{"compound": "Sr₂Zn₃AlSi₄", "space_group": "P4̄m2, #115", "method": "r2SCAN meta-GGA", "N(EF) [per eV per atom]": 0.16}
{"compound": "LaFeGa", "space_group": "C2/m, #12", "method": "r2SCAN meta-GGA", "N(EF) [per eV per atom]": 0.50}
{"compound": "Er₂FeC₄", "space_group": "Ibam, #72", "method": "r2SCAN meta-GGA", "N(EF) [per eV per atom]": 0.025}
{"compound": "SrGa₄Sn₂", "space_group": "C2/c, #15", "method": "r2SCAN meta-GGA", "N(EF) [per eV per atom]": 0.23}
{"compound": "HfTi₅Fe₆", "space_group": "Cmmm, #65", "method": "r2SCAN meta-GGA", "N(EF) [per eV per atom]": 0.17}
{"compound": "Ca₃Ga₄Ge₄", "space_group": "Immm, #71", "method": "r2SCAN meta-GGA", "N(EF) [per eV per atom]": 0.29}
{"compound": "NbNiRuRh", "space_group": "Pmmm, #47", "method": "r2SCAN meta-GGA", "N(EF) [per eV per atom]": 0.76}
{"compound": "HfAg5", "space_group": "C2/m", "method": "r2SCAN meta-GGA", "N(EF) [per eV per atom]": 0.46}
{"compound": "Mn₂Co₅Ga₃", "space_group": "R3̄m, #166", "method": "r2SCAN meta-GGA", "N(EF) [per eV per atom]": 0.45}
{"compound": "Nb₂W₂Mo₃", "space_group": "C2/m, #12", "method": "r2SCAN meta-GGA", "N(EF) [per eV per atom]": 0.46}
{"compound": "Y₂Pd₃Cu₂", "space_group": "C2/m, #12", "method": "r2SCAN meta-GGA", "N(EF) [per eV per atom]": 0.41}
{"compound": "Y₄C₂F", "space_group": "Imma, #74", "method": "r2SCAN meta-GGA", "N(EF) [per eV per atom]": 0.40}